Simulation summary

[r2SCAN] ZnMn2O3 [P-3m1]: cell volume = 62.52 Å³, number of formula units Z = 1